- tetragonal MnFeIr4 (P4/mmm, #123): r²SCAN formation energy from the elements -0.18 eV atom⁻¹